Simulation summary

Within HSE03, Al3RhNi2 (space group P3m1) is found to have a unit cell volume (6 atoms) of 78.84 Å³.
In5AsSb4 (space group I-4) was studied in LDA, where its unit cell volume equals 653.5 Å³ and its number of formula units Z equals 2.
Within PET-MAD-S 1.6 (machine-learned potential), YGa3N4 (space group Pmm2) is found to have a unit cell volume (8 atoms) of 102.7 Å³.
TaLu2NaO6 (space group R3) was studied in r2SCAN+rVV10, where its unit cell volume (hexagonal axes, Z = 3) equals 381.3 Å³.
InCuSSe (space group Cc) was studied in HSE06, where its unit cell volume equals 370.2 Å³ and its number of formula units Z equals 4.
Within HSEsol, Cs3TaSe4 (space group I-43m) is found to have a unit cell volume (Z = 2) of 636.6 Å³.
Within PET-MAD-S 1.6 (machine-learned potential), B5N3P2 (space group R3m) is found to have a unit cell volume (hexagonal axes, Z = 3) of 243.1 Å³ and a volume per atom of 8.102 Å³.
In3Ba4 (space group R-3) was studied in r2SCAN, where its unit cell volume (hexagonal axes, Z = 6) equals 1700 Å³.